Computed values

* hafnium iridium rhodium arsenide Hf₂IrRhAs₂ (P4̄m2, #115): DFT-r2SCAN cell volume 111.4 Å³, number of formula units Z 1
* calcium nickel silicide Ca₃Ni₇Si₂ (R3̄m, #166): DFT-PBEsol cell volume (hexagonal axes, 36 atoms) 515.4 Å³, volume per atom 14.32 Å³
* Al4Pt2GaGe (P-6m2): DFT-r2SCAN unit-cell volume (Z = 1) 131.5 Å³
* TaTiCo4Al4 (Cmmm): DFT-r2SCAN unit cell volume (Z = 2) 268.2 Å³
* calcium hafnium oxide Ca₂HfO₄ (I4/mmm, #139): B3PW91 conventional cell volume 198.0 Å³, number of atoms in the cell 14, volume per atom 14.14 Å³
* cobalt oxide CoO (P6₃/mmc, #194): r²SCAN+U+rVV10 volume of the conventional unit cell (Z = 6) 115.3 Å³
* CaCl2-type O₂Pt: r²SCAN+rVV10 unit cell volume 63.66 Å³, number of atoms in the cell 6
* LTO La₂NiO₄: PET-OMat-S (machine-learned potential) (remark: doubtful: it relaxed to a cell whose proportions differ from the given one's by over 8%) unit cell volume 390.2 Å³, number of atoms in the cell 28